First-principles data

1. TaSi2(10-10)/Pd2Si(10-10) stack: r²SCAN+rVV10 work of separation 3.34 J/m2, closest atomic contact across the interface 2.26 Å, CPD -1.00 eV